Simulation summary

r2SCAN+rVV10 shifted to the HSE06 gap gives TmInSnBr6 (P312) (remark: 4f levels left out) a lowest photon energy with direct absorption coefficient α_dir ≥ 1 μm⁻¹ of 3.58 eV, a calculated energy difference ΔE (absorption onset minus band gap) of 0.10 eV, a lowest photon energy with direct absorption coefficient α_dir ≥ 10 μm⁻¹ of 3.98 eV, a coefficient of direct absorption for 589 nm light of 0.00 per μm and an ideal solar cell efficiency η (thickness L = 0.5 μm, direct absorption) of 0.9 %. r²SCAN predicts that Ba2CaCuGa2F14 (C2/c) has an elastic stiffness constant C46 of 0.8 GPa. MACE-MPA-0 (machine-learned potential) gives AgAlSiS4 (I-4) (+0.5% biaxial strain in the (001) plane) a volume per atom of 22.5 Å3/atom. GGA-PBEsol predicts that MgZn4Se5 (magnesium zinc selenide) (R3m) has an electron band mass of 0.10 m₀. r2SCAN+rVV10 predicts that Cs2PdH4 (cesium palladium hydride) (P4_2/mnm) has a formation enthalpy of -0.35 eV per atom. As measured, unstrained MgSe (zinc blende, F-43m) has a band gap of 4.05 eV (300 K). HSE predicts that B4 magnesium selenide (-2.4% biaxial strain in the (10-10) plane) has a calculated smallest valence-to-conduction band gap at the same k-point of 3.664 eV. r²SCAN predicts that Ir10Pt2Au16Be10Cd2Al5 (I4/m) has a crystal density of 15.53 g/cm3, an energy above the lowest-energy combination of other phases of 31 meV/atom, a cohesive energy E_c of 4.83 eV per atom and a DOS(E_F) of 0.20 per eV per atom. HSE gives SrTiN2O8 (C2/c) (-3.6% biaxial strain in the (100) plane) a calculated smallest valence-to-conduction band gap at the same k-point of 3.829 eV. r²SCAN predicts that Sr2InRhO6 (strontium indium rhodium oxide) (Fm-3m) has a wavelength of the dip in reflectivity of 580 nm and a R_min at the reflectivity dip of 13 %. r²SCAN predicts that bismuth antimonate (BiSbO4) (P2_1/c) has an electric field gradient (EFG) V_zz at bismuth nuclei of 29.3 ×10²¹ V/m², a (V_xx − V_yy)/V_zz at the Bi site of 0.50, a size of the Bi NMR quadrupolar coupling C_Q of 299 MHz, a highest NQR transition frequency for Bi of 48.8 MHz, an electric field gradient (EFG) V_zz at antimony nuclei of -16.9 ×10²¹ V/m² and a (V_xx − V_yy)/V_zz at the Sb site of 0.15. r²SCAN gives Mn2Ir5GaB2 (manganese iridium gallium boride) (P4/mbm) a volume per atom of 12.7 Å3/atom. HSE06+SOC gives valence-band holes in GaAlO3 (gallium aluminum oxide) (R32) a maximum power factor divided by relaxation time at room temperature of 24 ×10¹⁰ W/(m K² s), a maximum power factor divided by relaxation time at 600 K of 50 ×10¹⁰ W/(m K² s) and a maximum power factor divided by relaxation time at 900 K of 59 ×10¹⁰ W/(m K² s).